## Ge2SiN4 (R3m)
PET-OMat-S (machine-learned potential) results
cell volume (hexagonal axes, Z = 6): 403.2 Å³
volume per atom: 9.599 Å³

## NaSnP (P6₃mc, no. 186)
DFT (PBEsol) results
unit cell volume (6 atoms): 153.0 Å³
volume per atom: 25.50 Å³

## Cs4KH5 (R-3m)
DFT-LDA results
unit cell volume (hexagonal axes): 836.7 Å³
number of formula units Z: 3

## InGa3Sb2As2 (Amm2)
PET-OMat-S (machine-learned potential) results
unit cell volume: 454.7 Å³
number of atoms in the cell: 16

## AlGeAs (Imm2, no. 44)
r2SCAN+rVV10 results
cell volume V (12 atoms): 275.0 Å³

## La₂NiGa₁₀ (I4/mmm, no. 139)
r2SCAN meta-GGA results
volume of the conventional unit cell (26 atoms): 492.2 Å³

## Sc₂AgGa₂ (P4/mbm, no. 127)
SevenNet-l3i5 (machine-learned potential) results
volume of the conventional unit cell (10 atoms): 193.4 Å³
volume per atom: 19.34 Å³

## Li₂Ag₄PtNi (R3̄m, no. 166)
DFT (PBE) results
unit cell volume (hexagonal axes, 24 atoms): 373.4 Å³

## BaAu₅ (P6/mmm, no. 191)
r2SCAN+rVV10 results
unit-cell volume (6 atoms): 130.7 Å³

## Au3P2 (P-4m2)
HSE06 hybrid DFT results
unit cell volume (Z = 1): 90.41 Å³

## PdZr2Se2S4 (R-3m)
r2SCAN+rVV10 results
unit-cell volume (hexagonal axes): 612.4 Å³
number of formula units Z: 3

## FrLiS (Cmcm, no. 63)
r2SCAN meta-GGA results
cell volume V: 440.4 Å³
number of formula units Z: 4

## BaPtGe (P6̄m2, no. 187)
MACE-MPA-0 (machine-learned potential) results
unit cell volume: 81.79 Å³
number of atoms in the cell: 3

## Pd₂SeS (P4₂/mcm, no. 132)
r2SCAN+rVV10 results
unit-cell volume: 160.3 Å³
number of formula units Z: 2

## Cd₄Cu₃ (I4/mmm, no. 139)
PET-MAD-S 1.6 (machine-learned potential) results
cell volume: 231.3 Å³
number of formula units Z: 2
volume per atom: 16.52 Å³

## Sr₂AgGa (P4/mmm, no. 123)
PET-OMat-S (machine-learned potential) results
cell volume: 119.7 Å³
number of atoms in the cell: 4
volume per atom: 29.93 Å³

## SrNbP₂O₈ (C2/m, no. 12)
PET-OMat-S (machine-learned potential) results
unit cell volume: 342.8 Å³
number of formula units Z: 2

## Y₁₂Ni₅In (Immm, no. 71)
r2SCAN meta-GGA results
volume of the unit cell: 896.0 Å³
number of formula units Z: 2

## Sn₅SSe₅Te₄ (P3m1, no. 156)
rev-vdW-DF2 results
cell volume (15 atoms): 420.3 Å³

## InGa₅P₂As₄ (P3m1, no. 156)
N12 results
unit cell volume (Z = 1): 269.1 Å³
volume per atom: 22.43 Å³

## SnZn₄Se₅ (I4̄m2, no. 119)
r2SCAN meta-GGA results
unit-cell volume (Z = 2): 504.3 Å³

## AuAlPCl (R3m, no. 160)
PBE+D3(BJ) results
unit cell volume (hexagonal axes): 230.3 Å³
number of atoms in the cell: 12

## stannite-type Cu₂CdGeTe₄
r2SCAN meta-GGA results
unit-cell volume (Z = 2): 458.5 Å³

## Ti₂Cl (P3̄m1, no. 164)
rev-vdW-DF2 results
cell volume V: 107.9 Å³
number of formula units Z: 2